{"formula": "VZr₂CN₂", "sg": "P3m1", "xc": "r2SCAN", "unit cell volume [Å³]": 67.07, "number of formula units Z": 1, "volume per atom [Å³]": 11.18}
{"formula": "SrHSI", "sg": "P63mc", "xc": "HSE06", "unit cell volume (Z = 2) [Å³]": 246.5}
{"formula": "RuSi₃", "sg": "Cmce", "xc": "r2SCAN", "unit-cell volume [Å³]": 482.9, "number of formula units Z": 8}
{"formula": "Ti₂GaN", "sg": "R-3m", "xc": "PBEsol", "unit cell volume (hexagonal axes, 12 atoms) [Å³]": 152.3}
{"formula": "VSi₂ (vanadium disilicide)", "sg": "Cmcm", "xc": "r2SCAN", "unit-cell volume (12 atoms) [Å³]": 153.6}
{"formula": "rock-salt lead telluride", "xc": "PET-MAD-S 1.6 (machine-learned potential)", "cell volume (Z = 4) [Å³]": 281.2, "volume per atom [Å³]": 35.15}
{"formula": "AgThCuS3", "sg": "Cmcm", "xc": "PBEsol", "volume of the unit cell [Å³]": 485.5, "number of formula units Z": 4}
{"formula": "CoGa₂Al", "sg": "Cmcm", "xc": "r2SCAN", "unit cell volume [Å³]": 222.1, "number of atoms in the cell": 16}
{"formula": "MgSe (magnesium selenide)", "sg": "R-3m", "xc": "rev-vdW-DF2", "unit cell volume (hexagonal axes) [Å³]": 350.7, "number of formula units Z": 6, "volume per atom [Å³]": 29.22}
{"formula": "La2SeS3", "sg": "Imm2", "xc": "N12", "unit cell volume [Å³]": 313.7, "number of formula units Z": 2}
{"formula": "monoclinic Gd₂MoO₆", "xc": "r2SCAN+rVV10", "conventional cell volume (72 atoms) [Å³]": 939.6}
{"formula": "SiO₂ (silica)", "sg": "I-4", "xc": "r2SCAN", "volume of the conventional unit cell (36 atoms) [Å³]": 504.7}
{"formula": "YScC", "sg": "P2/m", "xc": "AM05", "volume of the unit cell [Å³]": 119.2, "number of atoms in the cell": 6, "volume per atom [Å³]": 19.87}
{"formula": "ZnBi₂TiO₆", "sg": "P4mm", "xc": "PBE", "conventional cell volume (10 atoms) [Å³]": 140.1, "volume per atom [Å³]": 14.01}
{"formula": "Sc₄Ir₃Ag", "sg": "R-3m", "xc": "r2SCAN", "volume of the conventional unit cell (hexagonal axes) [Å³]": 414.2, "number of atoms in the cell": 24}
{"formula": "InGaSeTe", "sg": "R3m", "xc": "PBE+D3(BJ)", "volume of the conventional unit cell (hexagonal axes) [Å³]": 352.2, "number of atoms in the cell": 12}